Task: estimate the DFT-r2SCAN result for NbRh3Ga2 (P4/mmm, No. 123).
Answer: unscreened plasma energy of free electrons 5.30 eV, least unscreened plasma energy over polarisations 5.06 eV, lowest plasmon 20.86 eV, sunlight absorbed by an opaque piece 42 %, daylight through a 10 nm film 20 % and width of hyperbolic range 0.00 eV

Task: estimate the r2SCAN with HSE06 band edges result for a vacancy on the oxygen sublattice in rhombohedral BaBiO3 (in the growth environment that most promotes this defect) (remark: further charges may be stable).
Answer: formation energy with Fermi level in mid gap 0.15 eV

Task: estimate the DFT-r2SCAN result for Cu2SbAs (Amm2, No. 38).
Answer: field gradient Vzz (Sb) -27.0 ×10²¹ V/m², field gradient's asymmetry (Sb) 0.22, quadrupole coupling size (Sb) 354 MHz, highest NQR line (Sb) 105 MHz, field gradient Vzz (As) -16.4 ×10²¹ V/m² and field gradient's asymmetry (As) 0.07

Task: estimate the HSE06+SOC result for Ba2Zn2Sb2O (P6_3/mmc, No. 194).
Answer: undoped conductivity over relaxation time (600 K) 0.0013 ×10¹⁸ per Ω m s and undoped conductivity over relaxation time (900 K) 0.037 ×10¹⁸ per Ω m s

Task: estimate the DFT-r2SCAN result for Hf7TiMo2Ir6 (C2, No. 5).
Answer: formation energy -0.90 eV per atom

Q: What does DFT-r2SCAN give for Sc3P (Cmcm, No. 63)?
A: The plasma frequency is 1.72 eV, the rms Fermi velocity is 1.79 ×10⁵ m/s, the resistivity times mean free path is 32.7 ×10⁻¹⁶ Ω m², the lowest plasma frequency is 0.90 eV, the highest plasma frequency is 2.52 eV and the resistivity times mean free path along best axis is 16.6 ×10⁻¹⁶ Ω m².

Q: What does DFT-r2SCAN give for Zn4B6O12Se (I-43m, No. 217) (remark: signs depend on the cell's orientation)?
A: The second-harmonic coefficient (d14) is 0.82 pm/V.

Task: estimate the r2SCAN with HSE06 band edges result for sulfur substituting for nitrogen in beta-SrCN2.
Answer: transition level above valence band (+1/-1) 2.57 eV and transition level below conduction band (+1/-1) 1.81 eV